DFT results

* Mn$_{2}$NbSe$_{6}$ (space group C2/m, No. 12): r²SCAN+rVV10 ρ × λ (worst axis) 108 ×10⁻¹⁶ Ω m², degree of transport spin polarisation 37 %